Calculated properties

We ran DFT (PBEsol) on beta-tridymite O2Si (sheared by +3.6% between the [1-100] and [0001] axes) and found that its energy difference ΔE with respect to the unstrained lattice is 3.093 meV/atom and its τ is 1.581 GPa.
We ran PET-OMat-S (machine-learned potential) on TiZn4Zr (F-43m) (+2.25% biaxial strain parallel to (001), zero out-of-plane strain) and found that its energy difference ΔE with respect to the unstrained lattice is 11.26 meV/atom and its average in-plane stress (σxx + σyy)/2 (tensile > 0) is 4.708 GPa.
We ran GFN1-xTB (tight binding) on Zr2NiS4 (Cm) (-4.5% uniaxial strain along [010]) (remark: doubtful: it relaxed to a cell whose proportions differ from the given one's by over 8%) and found that its energy difference ΔE with respect to the unstrained lattice is 7.467 meV/atom and its uniaxial stress (tension positive) is -2.507 GPa.
When As5Ga3In5Sb3 (R3m) (+2.4% (0001) biaxial strain) is calculated with r2SCAN meta-GGA, the energy difference ΔE with respect to the unstrained lattice is 11.40 meV/atom and the average in-plane stress (σxx + σyy)/2 (tensile > 0) is 2.474 GPa.
When B2NP (P-4m2) (+1.5% (110) biaxial strain) is calculated with PET-OMat-S (machine-learned potential), the energy difference ΔE with respect to the unstrained lattice is 6.045 meV/atom and the average in-plane stress (σxx + σyy)/2 (tensile > 0) is 7.389 GPa.
When AuHf2Ni2 (P4/mbm) (-1% (100) biaxial strain) is calculated with PET-OMat-S (machine-learned potential), the energy difference ΔE with respect to the unstrained lattice is 2.387 meV/atom and the average in-plane stress (σxx + σyy)/2 (tensile > 0) is -2.413 GPa.
When Ba3MgO (Pm-3m) (-1% (001) biaxial strain) is calculated with SevenNet-0 (machine-learned potential), the energy difference ΔE with respect to the unstrained lattice is 0.983 meV/atom and the average in-plane stress (σxx + σyy)/2 (tensile > 0) is -0.444 GPa.
When wurtzite BP (P63mc) (+0.8% uniaxial strain along [11-20]) is calculated with DFT-LDA, the energy difference ΔE with respect to the unstrained lattice is 0.868 meV/atom and the uniaxial stress (tension positive) is 3.261 GPa.